Calculated properties

Al3O6Y (C2/m, monoclinic) | PBE | unit cell volume 233.5 Å³ | number of formula units Z 2 | volume per atom 11.68 Å³
Ge2SeSnTe2 (Cm, monoclinic) | PBEsol | unit cell volume (12 atoms) 315.0 Å³ | volume per atom 26.25 Å³
TlTaF6 (Pa-3) | r2SCAN | unit cell volume (Z = 4) 563.8 Å³
tetragonal As2BaNi2 | optB86b-vdW | unit cell volume (10 atoms) 197.8 Å³
rhombohedral lanthanum gallate | r2SCAN+D3(BJ) | unit cell volume (hexagonal axes, 30 atoms) 350.4 Å³
calcium borophosphate (CaBPO5) (P3121, trigonal) | r2SCAN | unit cell volume 255.4 Å³ | number of formula units Z 3 | volume per atom 10.64 Å³
WC-type molybdenum phosphide | PBE | unit cell volume 29.08 Å³ | number of atoms in the cell 2 | volume per atom 14.54 Å³
GeO14Sc4Si3 (Pm, monoclinic) | MACE-MPA-0 (machine-learned potential) | unit cell volume 261.6 Å³ | number of formula units Z 1
InPt5 (P-62m, hexagonal) | HSEsol | unit cell volume 92.88 Å³ | number of atoms in the cell 6 | volume per atom 15.48 Å³
O6Se2Si (P21/c, monoclinic) | SevenNet-l3i5 (machine-learned potential) | unit cell volume 248.2 Å³ | number of atoms in the cell 18
BiIPb2 (R-3m, rhombohedral) | LDA | unit cell volume (hexagonal axes) 415.1 Å³ | number of atoms in the cell 12
Ga2P4Sr3 (C2/c, monoclinic) | r2SCAN+rVV10 | unit cell volume 887.4 Å³ | number of atoms in the cell 36